Calculated properties

Sr<sub>2</sub>InSbS<sub>5</sub> in Cmc2<sub>1</sub> by r2SCAN+rVV10 → spontaneous electric polarisation (P<sub>s</sub>) 29.3 μC/cm2, upper limit of the energy barrier to polarisation reversal 109 meV/atom, upper limit on the depth of the polar energy well 109 meV/atom, upper bound on the ideal switching field 58.0 MV/cm, energy of the nonpolar reference structure relative to the polar phase 109 meV/atom
Pb2TeO5 in C2/c by r²SCAN → spontaneous electric polarisation (P<sub>s</sub>) 0.0 μC/cm2
BiScO<sub>3</sub> in R3c by r2SCAN, at 0 K, by one route → spontaneous electric polarisation (P<sub>s</sub>) 108.5 μC/cm2
Ba<sub>2</sub>LaInO<sub>5</sub> in Cmc2<sub>1</sub> by r²SCAN → spontaneous electric polarisation (P<sub>s</sub>) 41.1 μC/cm2, upper limit of the energy barrier to polarisation reversal 70.8 meV/atom, upper limit on the depth of the polar energy well 70.8 meV/atom, upper bound on the ideal switching field 27.2 MV/cm, energy of the nonpolar reference structure relative to the polar phase 70.8 meV/atom
La2AuGaSe5 in Cmc21 by r2SCAN+rVV10 → spontaneous electric polarisation (P<sub>s</sub>) 20.4 μC/cm2, upper limit of the energy barrier to polarisation reversal 39.3 meV/atom, upper limit on the depth of the polar energy well 39.3 meV/atom, upper bound on the ideal switching field 17.6 MV/cm, energy of the nonpolar reference structure relative to the polar phase 39.3 meV/atom
chalcopyrite AgGaS<sub>2</sub> in I-42d by r²SCAN → spontaneous electric polarisation (P<sub>s</sub>) 0.0 μC/cm2
NaYMgWO<sub>6</sub> in P2<sub>1</sub> by r²SCAN → spontaneous electric polarisation (P<sub>s</sub>) 20.4 μC/cm2, upper limit of the energy barrier to polarisation reversal 33.6 meV/atom, upper limit on the depth of the polar energy well 33.6 meV/atom, upper bound on the ideal switching field 35.5 MV/cm, energy of the nonpolar reference structure relative to the polar phase 33.6 meV/atom
CaBi<sub>2</sub>PtO<sub>6</sub> in R3 by r²SCAN → spontaneous electric polarisation (P<sub>s</sub>) 82.0 μC/cm2, upper limit of the energy barrier to polarisation reversal 159 meV/atom, upper limit on the depth of the polar energy well -32.4 meV/atom, upper bound on the ideal switching field 87.3 MV/cm, energy of the nonpolar reference structure relative to the polar phase -32.4 meV/atom
C7H7CaNO6 in C2/c by r2SCAN+rVV10 → spontaneous electric polarisation (P<sub>s</sub>) 0.0 μC/cm2